First-principles data

According to PBEsol, monoclinic Sn2Si5C in Cm, no. 8 has a unit cell volume of 320.9 Å³, a number of atoms in the cell of 16 and a volume per atom of 20.06 Å³.
At the SCAN level, trigonal AlHgCsCl6 in P312, no. 149 shows a unit cell volume of 288.7 Å³ and a number of atoms in the cell of 9.
At the r²SCAN+rVV10 level, 2H-TaTe2 shows a cell volume (6 atoms) of 165.4 Å³ and a volume per atom of 27.56 Å³.
At the rVV10 level, tetragonal ordered Hg0.5Zn0.5SnO2 in P4/nmm, no. 129 shows a cell volume V (16 atoms) of 264.4 Å³.
At the PBEsol level, orthorhombic PtNbGe in Pnma, no. 62 shows a unit cell volume of 188.9 Å³ and a number of atoms in the cell of 12.
At the rVV10 level, tetragonal In3TlF4 in I4mm, no. 107 shows a unit cell volume of 327.7 Å³, a number of formula units Z of 2 and a volume per atom of 20.48 Å³.
According to PET-OMat-S (machine-learned potential), TaW2ReP4 in P-6m2 has a unit cell volume of 118.4 Å³ and a number of formula units Z of 1.
At the MACE-MPA-0 (machine-learned potential) level, tetragonal ordered BeGe0.5Si0.5P2 in I-4, no. 82 shows a unit-cell volume (16 atoms) of 274.8 Å³.
According to PBE, In2Ni3S2 shandite has a volume of the conventional unit cell (hexagonal axes, 21 atoms) of 348.7 Å³.
At the r²SCAN+rVV10 level, CuZrF6 in I4/m shows a cell volume of 247.0 Å³ and a number of atoms in the cell of 16.
According to HSE06, tetragonal NbTlLi2O4 in I-42m, no. 121 has a cell volume of 229.2 Å³ and a number of formula units Z of 2.
At the PBEsol level, tetragonal NbS2 in I4_1/a, no. 88 shows a unit cell volume (48 atoms) of 951.3 Å³ and a volume per atom of 19.82 Å³.